At the HSE06 + SOC level, holes in CuGaTeSe (Cc) shows a Seebeck coefficient at 600 K (doping 1e+18 per cm³) of 559 μV/K, a Seebeck coefficient at 600 K (doping 1e+19 per cm³) of 365 μV/K, a Seebeck coefficient at 600 K (doping 1e+20 per cm³) of 191 μV/K and a Seebeck coefficient at 600 K (doping 1e+21 per cm³) of 78 μV/K.
At the HSE06 + SOC level, free holes in HgSnS (P3m1, No. 156) shows a Seebeck coefficient at 600 K (doping 1e+18 per cm³) of 515 μV/K, a Seebeck coefficient at 600 K (doping 1e+19 per cm³) of 395 μV/K, a Seebeck coefficient at 600 K (doping 1e+20 per cm³) of 201 μV/K and a Seebeck coefficient at 600 K (doping 1e+21 per cm³) of 56 μV/K.
According to HSE06 + SOC, negative charge carriers (e⁻) in CaZrGeO5 (P-1, No. 2) has a Seebeck coefficient at 600 K (doping 1e+18 per cm³) of -505 μV/K, a Seebeck coefficient at 600 K (doping 1e+19 per cm³) of -309 μV/K, a Seebeck coefficient at 600 K (doping 1e+20 per cm³) of -134 μV/K and a Seebeck coefficient at 600 K (doping 1e+21 per cm³) of -38 μV/K.
According to r2SCAN + SOC, negative charge carriers (e⁻) in SrTa2N4 (Cmcm, No. 63) (remark: The undoped crystal's own electrons and holes change the coefficient by 10 μV/K or more up to 10¹⁸ per cm³ at 600 K and up to 10¹⁹ at 900 K, and the second set's often at heavier doping and lower temperature too. Those values hang on the gap, and on giving electrons and holes the same relaxation time. r2SCAN usually makes a gap too narrow. HSE06 gives these bands a gap of 1.15 eV) has a Seebeck coefficient at 600 K (doping 1e+18 per cm³) of -477 μV/K, a Seebeck coefficient at 600 K (doping 1e+19 per cm³) of -312 μV/K and a Seebeck coefficient at 600 K (doping 1e+20 per cm³) of -134 μV/K.
According to HSE06 + SOC, free holes in zirconium molybdate (P-3m1, No. 164) has a Seebeck coefficient at 600 K (doping 1e+18 per cm³) of 843 μV/K, a Seebeck coefficient at 600 K (doping 1e+19 per cm³) of 645 μV/K, a Seebeck coefficient at 600 K (doping 1e+20 per cm³) of 446 μV/K and a Seebeck coefficient at 600 K (doping 1e+21 per cm³) of 250 μV/K.
According to HSE06 + SOC, negative charge carriers (e⁻) in kesterite Ag2ZnGeS4 has a Seebeck coefficient at 600 K (doping 1e+18 per cm³) of -381 μV/K, a Seebeck coefficient at 600 K (doping 1e+19 per cm³) of -194 μV/K and a Seebeck coefficient at 600 K (doping 1e+20 per cm³) of -63 μV/K.
According to r2SCAN + SOC, free holes in Ca2WO5 (C2, No. 5) has a Seebeck coefficient at 600 K (doping 1e+18 per cm³) of 777 μV/K, a Seebeck coefficient at 600 K (doping 1e+19 per cm³) of 579 μV/K, a Seebeck coefficient at 600 K (doping 1e+20 per cm³) of 381 μV/K and a Seebeck coefficient at 600 K (doping 1e+21 per cm³) of 191 μV/K.
At the r2SCAN + SOC level, free holes in RbSn2Br5 (I4/mcm, No. 140) shows a Seebeck coefficient at 600 K (doping 1e+18 per cm³) of 750 μV/K, a Seebeck coefficient at 600 K (doping 1e+19 per cm³) of 552 μV/K, a Seebeck coefficient at 600 K (doping 1e+20 per cm³) of 354 μV/K and a Seebeck coefficient at 600 K (doping 1e+21 per cm³) of 160 μV/K.
According to HSE06 + SOC, holes in YCuPb (P63mc) has a Seebeck coefficient at 600 K (doping 1e+18 per cm³) of -27 μV/K, a Seebeck coefficient at 600 K (doping 1e+19 per cm³) of -27 μV/K, a Seebeck coefficient at 600 K (doping 1e+20 per cm³) of -26 μV/K and a Seebeck coefficient at 600 K (doping 1e+21 per cm³) of 14 μV/K.
At the HSE06 + SOC level, free holes in Ba2Ta2O7 (Imma, No. 74) shows a Seebeck coefficient at 600 K (doping 1e+18 per cm³) of 742 μV/K, a Seebeck coefficient at 600 K (doping 1e+19 per cm³) of 544 μV/K, a Seebeck coefficient at 600 K (doping 1e+20 per cm³) of 346 μV/K and a Seebeck coefficient at 600 K (doping 1e+21 per cm³) of 152 μV/K.
According to HSE06 + SOC, electrons in LuRh3C (Pm-3m) has a Seebeck coefficient at 600 K (doping 1e+18 per cm³) of -7 μV/K, a Seebeck coefficient at 600 K (doping 1e+19 per cm³) of -8 μV/K, a Seebeck coefficient at 600 K (doping 1e+20 per cm³) of -14 μV/K and a Seebeck coefficient at 600 K (doping 1e+21 per cm³) of -31 μV/K.
According to r2SCAN + SOC, holes in Sc3AsTe3 (P21/m) (remark: The undoped crystal's own electrons and holes change the coefficient by 10 μV/K or more up to 10²⁰ per cm³ at 300 K, up to 10²¹ at 600 K and up to 10²¹ at 900 K, and the second set's often at heavier doping and lower temperature too. Those values, of which some even have their sign reversed, hang on the overlap, and on giving electrons and holes the same relaxation time. r2SCAN can close a real gap) has a Seebeck coefficient at 600 K (doping 1e+18 per cm³) of -16 μV/K, a Seebeck coefficient at 600 K (doping 1e+19 per cm³) of -15 μV/K, a Seebeck coefficient at 600 K (doping 1e+20 per cm³) of -9 μV/K and a Seebeck coefficient at 600 K (doping 1e+21 per cm³) of 16 μV/K.
At the HSE06 + SOC level, negative charge carriers (e⁻) in HgGeSe (Pmn21, No. 31) shows a Seebeck coefficient at 600 K (doping 1e+18 per cm³) of -314 μV/K, a Seebeck coefficient at 600 K (doping 1e+19 per cm³) of -298 μV/K and a Seebeck coefficient at 600 K (doping 1e+20 per cm³) of -126 μV/K.
According to r2SCAN + SOC, holes in Ca5Ga2As6 (Pbam) (remark: The undoped crystal's own electrons and holes change the coefficient by 10 μV/K or more up to 10¹⁹ per cm³ at 600 K and up to 10²⁰ at 900 K, and the second set's often at heavier doping and lower temperature too. Those values, of which some even have their sign reversed, hang on the gap, and on giving electrons and holes the same relaxation time. r2SCAN usually makes a gap too narrow. HSE06 gives these bands a gap of 0.69 eV) has a Seebeck coefficient at 600 K (doping 1e+18 per cm³) of 26 μV/K, a Seebeck coefficient at 600 K (doping 1e+19 per cm³) of 347 μV/K, a Seebeck coefficient at 600 K (doping 1e+20 per cm³) of 212 μV/K and a Seebeck coefficient at 600 K (doping 1e+21 per cm³) of 28 μV/K.
At the r2SCAN + SOC level, free holes in Ag3SbSe2S2 (C2, No. 5) (remark: The undoped crystal's own electrons and holes change the coefficient by 10 μV/K or more up to 10¹⁸ per cm³ at 600 K and up to 10¹⁹ at 900 K, and the second set's often at heavier doping and lower temperature too. Those values, of which some even have their sign reversed, hang on the gap, and on giving electrons and holes the same relaxation time. r2SCAN usually makes a gap too narrow. HSE06 gives these bands a gap of 1.07 eV) shows a Seebeck coefficient at 600 K (doping 1e+18 per cm³) of 562 μV/K, a Seebeck coefficient at 600 K (doping 1e+19 per cm³) of 416 μV/K, a Seebeck coefficient at 600 K (doping 1e+20 per cm³) of 243 μV/K and a Seebeck coefficient at 600 K (doping 1e+21 per cm³) of 127 μV/K.
According to HSE06 + SOC, holes in CaPdF6 (R-3) (remark: The holes are so heavy that they may hop rather than move in bands, which the calculation assumes) has a Seebeck coefficient at 600 K (doping 1e+18 per cm³) of 869 μV/K, a Seebeck coefficient at 600 K (doping 1e+19 per cm³) of 670 μV/K, a Seebeck coefficient at 600 K (doping 1e+20 per cm³) of 472 μV/K and a Seebeck coefficient at 600 K (doping 1e+21 per cm³) of 272 μV/K.